Calculated properties

* UOs₄B₄ (space group I4₁/acd), 189Os nuclear gamma resonance (NGR) spectrum: DFT (r2SCAN) isomer shift against a source of ¹⁸⁹Ir (Os) 0.19 mm/s
* ZrOsAs (space group P-62m), 189Os nuclear gamma resonance (NGR) spectrum: DFT (r2SCAN) isomer shift against a source of ¹⁸⁹Ir (Os) 0.75 mm/s